DFT (r2SCAN) gives the (041) face of Ca3Au2Bi2 in Cmmm, orthorhombic a surface energy σ of 0.66 J/m2.

DFT (r2SCAN) predicts that RbCON4H in P-1, triclinic has a stiffness matrix element C45 of -0.5 GPa, a stiffness matrix element C46 of -0.1 GPa and a stiffness matrix element C56 of -1.9 GPa.

DFT (r2SCAN) gives Ti3VSe6 in R-3, rhombohedral a magnetic moment of 0.10 μB per atom.

HSE06 with r²SCAN's spin-orbit shift predicts that a vertical PtSeS/SnS heterostructure of monolayers has a calculated band gap Eg of SnS of 2.126 eV and a calculated band gap Eg of PtSeS of 2.111 eV.